Simulation summary

| crystal | symmetry | system | functional | result |
|---|---|---|---|---|
| Hf$_{5}$Al$_{3}$C (21$\bar{3}$0) | #193 | - | r²SCAN | E$_{vac}$ − E$_{F}$ 4.55 eV |
| BaTi$_{5}$O$_{11}$ | #14 | - | r²SCAN | mean net atomic charge of Ba from Bader analysis 1.68 e; mean net atomic charge of Ti from Bader analysis 2.33 e; mean net atomic charge of O from Bader analysis -1.21 e |
| Pd$_{2}$SbTe$_{3}$ | #147 | Nb on the Sb site, site fraction 1/6 | r²SCAN | lattice parameter a 8.180 Å; c 5.108 Å; mean dopant-site bond length (CN = 3) 2.663 Å; ΔV/V (per-atom volumes) 0.190 % |
| Ag$_{3}$Zn$_{2}$Al | #123 | - | r²SCAN | plasma frequency 8.00 eV; Fermi-surface rms average of v$_{F}$ 13.7 ×10⁵ m/s; interconnect figure of merit ρλ 10.9 ×10⁻¹⁶ Ω m²; plasma frequency along the direction where it is lowest 7.57 eV; maximum plasma frequency 8.21 eV; ρλ product along the best axis 10.4 ×10⁻¹⁶ Ω m² |
| Ba$_{4}$MgAl | #123 | - | r²SCAN | volume per atom 47.9 Å3/atom |
| Ta$_{3}$VFe$_{2}$ | #123 | - | r²SCAN | volume per atom 14.8 Å3/atom |
| MgMn$_{4}$O$_{8}$ | #12 | - | r2SCAN+U | separation of the two highest valence bands in the VBM spin channel 0.15 eV |
| Sb$_{2}$AsSe | #12 | - | HSE12 | calculated band gap 0.00 eV |
| Mg$_{6}$ZnBi | #38 | - | r²SCAN | absolute value of the nuclear quadrupole coupling constant of bismuth 158 MHz; highest nuclear quadrupole resonance frequency of bismuth 24.3 MHz |
| cubic AlP | - | neutral vacant P site, under phosphorus-rich conditions | r²SCAN | defect formation energy 4.95 eV |
| Ca$_{2}$Pt$_{3}$GeSi$_{4}$ | #115 | - | r²SCAN | interband ε$_{2}$ at 3 eV 9.0; interband ε$_{2}$ at 5 eV 7.6 |
| Na$_{4}$PuO$_{4}$(OH)$_{3}$·2H$_{2}$O | #2 | - | r²SCAN | electron effective mass along a direction 14° from [100] 30 m₀ |
| CsAgFe$_{2}$I$_{8}$ | #147 | - | r2SCAN+U+rVV10 | density of states effective mass for electrons 12 m₀; effective density of states in the conduction band at 300 K 1e+21 cm⁻³; ΔE to next CB (same spin) 0.00 eV; m$_{h}$* 3.0 m₀; DOS effective mass m*$_{DOS}$ (holes) 4.1 m₀; N$_{v}$ at 300 K 2.1e+20 cm⁻³ |
| Hf$_{3}$As | #15 | - | r²SCAN | Hf 5d PDOS per atom integrated over occupied states 3.1; hafnium 5d band centre (filled states only, Fermi level at zero) -1.93 eV; As 4s PDOS per atom integrated over occupied states 1.4; arsenic 4s band centre (filled states only, Fermi level at zero) -12.34 eV; As 4p PDOS per atom integrated over occupied states 3.7; arsenic 4p band centre (filled states only, Fermi level at zero) -4.54 eV |
| Ba2ScGaO5 | Imma | - | r²SCAN | average phonon frequency of the Ba atoms 109 cm^-1; average phonon frequency of the Sc atoms 267 cm^-1; average phonon frequency of the Ga atoms 260 cm^-1; average phonon frequency of the O atoms 370 cm^-1 |
| Hf$_{5}$Co$_{2}$Au | #140 | - | r²SCAN | DOS at the Fermi level (SOC included) 0.83 per eV per atom |